First-principles data

Q: What does r2SCAN+rVV10 give for BaPt2BiSb (space group P21/m)?
A: The bandwidth of hyperbolic dispersion is 0.00 eV and the mean imaginary dielectric constant ε₂ due to interband transitions at wavelengths of 800 to 2500 nm is 28.

Task: estimate the DFT-r2SCAN result for CaLa2Mg (space group Immm).
Answer: bandwidth of hyperbolic dispersion 0.00 eV and mean imaginary dielectric constant ε₂ due to interband transitions at wavelengths of 800 to 2500 nm 44